DFT results

- Mg3Al2O6 [R3m]: r2SCAN+rVV10 conventional cell volume (hexagonal axes, Z = 3) 342.5 Å³